| Crystal | Symmetry | Method | Result |
|---|---|---|---|
| Ba₃Tb₂P₄S₁₆ | Pbcn, orthorhombic | revPBE | cell volume (100 atoms) 2743 Å³ |
| SrTiH₄ | R-3m, rhombohedral | PET-MAD-S 1.6 (machine-learned potential) | unit cell volume (hexagonal axes, Z = 3) 192.5 Å³ |